Calculated properties

crystal; space group; theory; cell volume (14 atoms) [Å³]; volume per atom [Å³]
AlInMgTe4; I-4; r2SCAN+rVV10; 475.6; 33.97